r2SCAN+rVV10 predicts that NdFeTe$_3$ [Pnma, No. 62] (remark: 4f moments left out; the magnetic order is undecided) has a net spin moment of 0.61 μB per atom.